Computed values

1. GaZn in P4/mmm: r²SCAN hull distance 104 meV atom⁻¹, E_coh per atom 2.05 eV atom⁻¹, Fermi-level density of states 0.31 per eV per atom, γ_band 1.48 mJ/(mol K²), density 7.07 g/cm³
2. amorphous Ta₂O₅-ZrO₂-La₂O₃ (38.5 mol% Ta₂O₅ and 15.4 mol% La₂O₃, balance ZrO₂): r²SCAN+rVV10 (remark: a learned potential made the glass) lattice vibrational entropy at 300 K 2.50 k_B per atom, vibrational zero-point energy 67.4 meV atom⁻¹
3. Al₆Cu₂CoIr in P3m1: PBEsol+DMFT γ_el 5.72 mJ/(mol K²)
4. GaAgBa₂N in P2₁/m: r²SCAN+rVV10 hull distance 71 meV atom⁻¹, E_coh per atom 3.59 eV atom⁻¹, Fermi-level density of states 0.42 per eV per atom, γ_band 4.90 mJ/(mol K²), density 5.71 g/cm³
5. Eu6SbO12 in R-3: r²SCAN hull distance 0.0 meV atom⁻¹, E_coh per atom 5.48 eV atom⁻¹, Fermi-level density of states 0.47 per eV per atom, γ_band 20.9 mJ/(mol K²), density 7.52 g/cm³, ΔE_f with SOC -2.880 eV atom⁻¹
6. AuSn₂ crystal: r²SCAN relative volume change upon formation from the pure elements 1.76 %, formation energy (E_form) -49.59 kJ/mol, signed distance to the convex hull of competing phases (negative if stable) -12.39 kJ/mol
7. alpha-As2Te3 in C2/m: r²SCAN+rVV10 isochoric heat capacity C_V at T = 50 K 63.0 J/(mol K), isochoric heat capacity C_V at T = 100 K 100.0 J/(mol K), isochoric heat capacity C_V at T = 200 K 117.5 J/(mol K), isochoric heat capacity C_V at T = 298 K 121.5 J/(mol K), isochoric heat capacity C_V at T = 600 K 124.0 J/(mol K), isochoric heat capacity C_V at T = 1000 K 124.5 J/(mol K) [lab value: heat capacity 127.93 J/(mol K) (298 K)]
8. V2MoMnB4 in Pmm2: r²SCAN hull distance 22 meV atom⁻¹, E_coh per atom 6.06 eV atom⁻¹, Fermi-level density of states 0.33 per eV per atom, γ_band 6.16 mJ/(mol K²), density 6.64 g/cm³